{"compound": "As4BiSb3Se4", "space_group": "Cm, #8", "method": "vdW-DF2", "energy of formation [eV per atom]": -0.11}
{"compound": "Ca2CoIrO6(010)", "space_group": "P21/c, #14", "system": "outermost layer O, subsurface O, pattern: 2 of 2 that end so, from the bulk band edges", "method": "HSE06 hybrid DFT", "surface ionization energy [eV]": 6.81}